r²SCAN+U predicts that monoclinic LiTi3O6 (space group Cm) has a CBM effective mass of 4.00 m₀.
r²SCAN+D3(BJ) gives trigonal Zr2SnS5Se (space group P3m1) (at 1 GPa) an atomic volume of 22.5 Å3/atom.